hcp Ni [P63/mmc] by PET-OMat-S (machine-learned potential) → cell volume 21.63 Å³, number of atoms in the cell 2, volume per atom 10.81 Å³